Computed values

formula; symmetry; method; result
UBiTe; P4/nmm; PET-OMat-S (machine-learned potential); "cell volume (Z = 2) 179.9 Å³; volume per atom 29.99 Å³"
TiAuCuZn; F-43m; PBEsol; conventional cell volume (Z = 4) 231.5 Å³
tetragonal BaIrZn₃ intermetallic; I4mm; HSE06; "unit-cell volume 227.1 Å³; number of atoms in the cell 10; volume per atom 22.71 Å³"
orthorhombic Au₆CuAl₂ intermetallic; Fmmm; PET-OMat-S (machine-learned potential); "conventional cell volume 595.4 Å³; number of atoms in the cell 36"
wurtzite-stannite Cu₂HgGeS₄; -; PET-OMAD-S+D3(BJ) (machine-learned potential); volume of the unit cell (16 atoms) 301.1 Å³
PbSiGe2; R3m; PBEsol; "unit-cell volume (hexagonal axes, 12 atoms) 312.2 Å³; volume per atom 26.01 Å³"
orthorhombic gallium antimonate; Cmmm; HSE06; volume of the conventional unit cell (12 atoms) 129.0 Å³
cubic MgHf₂In intermetallic; Fm3̄m; r2SCAN-L; "unit cell volume 336.6 Å³; number of atoms in the cell 16; volume per atom 21.04 Å³"
Hf3PtS7Se; P3m1; rev-vdW-DF2; conventional cell volume (12 atoms) 257.2 Å³
cubic ScAu₂Sn intermetallic; Fm3̄m; r2SCAN; "unit cell volume 313.8 Å³; number of atoms in the cell 16; volume per atom 19.61 Å³"
triclinic C₁₉H₁₁NO₃; P1̄; r2SCAN+rVV10; cell volume (68 atoms) 645.3 Å³
monoclinic sodium molybdenum oxide NaMo₂O₄; C2/m; r2SCAN+rVV10; "unit cell volume 325.1 Å³; number of atoms in the cell 28; volume per atom 11.61 Å³"
monoclinic Zr₈Ir₃Rh₃Co₂ intermetallic; Cm; r2SCAN+rVV10; "unit cell volume 561.6 Å³; number of atoms in the cell 32"
orthorhombic thallium dysprosium sulfide TlDy₆S₄; Cmcm; r2SCAN; "unit cell volume 1025 Å³; number of atoms in the cell 44"
orthorhombic uranium boride U₄B₁₅; Amm2; PBE; "volume of the unit cell 383.4 Å³; number of formula units Z 2"
tetragonal LaAgIn₅ intermetallic; P4/mmm; r2SCAN+rVV10; "volume of the unit cell 177.5 Å³; number of atoms in the cell 7"
HfTaNbN3; Imm2; PET-OMat-S (machine-learned potential); "conventional cell volume 134.6 Å³; number of atoms in the cell 12"
trigonal copper silver carbide CuAgC; P3̄; r2SCAN; "unit cell volume 930.2 Å³; number of formula units Z 24"
monoclinic ZrTiPt₁₀ intermetallic; C2/m; SevenNet-l3i5 (machine-learned potential); "cell volume 382.3 Å³; number of formula units Z 2; volume per atom 15.93 Å³"
3R-niobium(IV) sulfide; -; PBE+D3(BJ); cell volume (hexagonal axes, 9 atoms) 166.4 Å³
monoclinic Zn₂Pb₂SbP₃; C2; r2SCAN+rVV10; "unit-cell volume 409.3 Å³; number of formula units Z 2"
cubic LuW intermetallic; Pm3̄m; r2SCAN; volume of the unit cell (2 atoms) 42.22 Å³
monoclinic NbFe₃Ga₂ intermetallic; C2/m; r2SCAN; volume of the unit cell (Z = 4) 321.1 Å³
orthorhombic CrFeIr₂ intermetallic; Pmm2; r2SCAN; "unit cell volume 53.28 Å³; number of formula units Z 1"